Computed values

HfFe$_{2}$F$_{8}$ (I$\bar{4}$2m) / DFT-r2SCAN (remark: other calculations of this phase find no net moment) / magnetic moment per formula unit 8.00 μB
FeCoAc$_{2}$O$_{6}$ (P4/mmm) / r2SCAN+U / magnetic moment 0.00 μB per formula unit
Al$_{2}$FeGe (Immm) / DFT-r2SCAN / magnetic moment 0.00 μB per formula unit
HgScHf2N2 (P-3m1) / DFT-r2SCAN / total magnetic moment 0.00 μB per formula unit